{"formula": "Rh6CoCr", "sg": "No. 123", "case": "Co/Cr site exchange, charge: 0", "xc": "r²SCAN", "antisite pair formation energy (nearby sites) [eV]": 0.30}
{"formula": "In4Ag2Ba3", "sg": "No. 12", "xc": "r²SCAN", "volume-normalized absorption cross section of a small nanosphere in water (400–700 nm) [μm²/μm³]": 22, "volume-normalized absorption cross section of a small nanosphere in water (700–1350 nm) [μm²/μm³]": 6.5}